DFT results

Cu<sub>2</sub>BeSiS<sub>4</sub> [Pnma] | r2SCAN+rVV10 | magnetic moment: 0.00 μB per formula unit
NiCoF<sub>6</sub> [C2/c] | r2SCAN+U | magnetic moment: 3.00 μB per formula unit
NaLiUO<sub>4</sub> [Pnma] | r2SCAN | total magnetic moment: 0.00 μB per formula unit
CsSmCdTe<sub>3</sub> [Cmcm] | r2SCAN+rVV10 (remark: 4f moments left out) | magnetic moment per formula unit: 0.00 μB
Cu<sub>3</sub>AuIn [Pnma] | r2SCAN | magnetic moment: 0.00 μB/formula unit
K<sub>2</sub>V<sub>3</sub>O<sub>8</sub> [P4bm] | r2SCAN+rVV10 (remark: the magnetic order is undecided) | magnetic moment per formula unit: 1.00 μB
Ag<sub>6</sub>SiF<sub>12</sub> [P-1] | r2SCAN | net magnetic moment: 0.00 μB/formula unit
Co(VO)2(PO4)2·4H2O [P-1] | r2SCAN+U | total magnetic moment per formula unit: 0.00 μB